Formula; Space group; System; Theory; Remark; Result
tetragonal Ru₂Si₃; -; -; r2SCAN; -; "isochoric heat capacity (50 K) 16.0 J/(mol K); isochoric heat capacity (100 K) 49.5 J/(mol K); isochoric heat capacity (200 K) 90.5 J/(mol K); isochoric heat capacity (298 K) 106.5 J/(mol K); isochoric heat capacity (600 K) 119.5 J/(mol K); isochoric heat capacity (1000 K) 123.0 J/(mol K)"
Pd8GeBi2; Immm; -; r2SCAN; -; "energy above hull 50 meV/atom; cohesive energy 4.02 eV/atom; states at Fermi level 0.40 per eV per atom; unenhanced Sommerfeld coefficient 10.4 mJ/(mol K²); density 11.81 g/cm³; formation energy with spin-orbit coupling -0.231 eV/atom"
BaRuP; P4/nmm; (101) surface, 3.7 Å film; PBEsol+DMFT; -; electronic heat capacity coefficient γ 7.071 mJ/(mol K²)
Mn₈Co; I4/mmm; -; PBEsol+DMFT; not the ground state; electronic heat capacity coefficient γ 63.459 mJ/(mol K²)
Sr₃Cu₂Fe₂O₅S₂; I4/mmm; -; r2SCAN; -; "isochoric heat capacity (50 K) 78 J/(mol K); isochoric heat capacity (100 K) 171 J/(mol K); isochoric heat capacity (200 K) 266 J/(mol K); isochoric heat capacity (298 K) 304 J/(mol K); isochoric heat capacity (600 K) 336 J/(mol K); isochoric heat capacity (1000 K) 344 J/(mol K)"
Y₂Ni₃Si; R-3m; -; r2SCAN; -; "energy above hull 64 meV/atom; cohesive energy 5.02 eV/atom; states at Fermi level 0.55 per eV per atom; unenhanced Sommerfeld coefficient 7.80 mJ/(mol K²); density 6.84 g/cm³"
Ca2RuH6; Fm-3m; -; r²SCAN, harmonic; -; "ratio of the lowest phonon gap's upper edge to its lower (1 if there is no gap) by r2SCAN 1.62; zero-point energy by r2SCAN 144.8 meV per atom; vibrational entropy at 298 K by r2SCAN 108.0 J/(mol K)"
CrV(PO₄)₂F₂; P-1; -; r²SCAN+U; -; "isochoric heat capacity (50 K) 24 J/(mol K); isochoric heat capacity (100 K) 81 J/(mol K); isochoric heat capacity (200 K) 175 J/(mol K); isochoric heat capacity (298 K) 231 J/(mol K); isochoric heat capacity (600 K) 305 J/(mol K); isochoric heat capacity (1000 K) 332 J/(mol K)"
FeBi₂; I4/mcm; -; a learned potential, harmonic, on a structure that the potential relaxed and DFT didn't; -; "ratio of the lowest phonon gap's upper edge to its lower (1 if there is no gap) by a learned potential 1; zero-point energy by a learned potential 15.1 meV per atom; vibrational entropy at 298 K by a learned potential 151.8 J/(mol K)"
Zr₂Co₃Ga₄; Fmmm; -; r2SCAN; -; "energy above hull 112 meV/atom; cohesive energy 4.45 eV/atom; states at Fermi level 0.59 per eV per atom; unenhanced Sommerfeld coefficient 12.60 mJ/(mol K²); density 7.95 g/cm³"
Zr2Mo; C2/m; -; r2SCAN; -; "energy above hull 101 meV/atom; cohesive energy 5.63 eV/atom; states at Fermi level 1.08 per eV per atom; unenhanced Sommerfeld coefficient 7.65 mJ/(mol K²); density 7.53 g/cm³"
Ba6Sb2PS; P21/c; -; r²SCAN+rVV10; -; "energy above hull 68 meV/atom; cohesive energy 3.98 eV/atom; states at Fermi level 0.36 per eV per atom; unenhanced Sommerfeld coefficient 8.4 mJ/(mol K²); density 4.56 g/cm³; formation energy with spin-orbit coupling -1.429 eV/atom"
VRuP; P-62m; -; r2SCAN; -; "energy above hull 27 meV/atom; cohesive energy 5.56 eV/atom; states at Fermi level 0.58 per eV per atom; unenhanced Sommerfeld coefficient 4.08 mJ/(mol K²); density 7.66 g/cm³"
Hf2TiFe2Pd2As4; Pm; -; r2SCAN; -; "energy above hull 37 meV/atom; cohesive energy 4.92 eV/atom; states at Fermi level 0.17 per eV per atom; unenhanced Sommerfeld coefficient 4.4 mJ/(mol K²); density 9.25 g/cm³; formation energy with spin-orbit coupling -0.696 eV/atom"
Ni₂CrSe₆; C2/m; -; r²SCAN+rVV10; -; "energy above hull 39 meV/atom; cohesive energy 3.73 eV/atom; states at Fermi level 0.31 per eV per atom; unenhanced Sommerfeld coefficient 6.48 mJ/(mol K²); density 5.98 g/cm³"
BaAgAuGa₂; Imm2; -; r2SCAN; -; "energy above hull 29 meV/atom; cohesive energy 3.29 eV/atom; states at Fermi level 0.34 per eV per atom; unenhanced Sommerfeld coefficient 4.05 mJ/(mol K²); density 8.32 g/cm³; formation energy with spin-orbit coupling -0.494 eV/atom"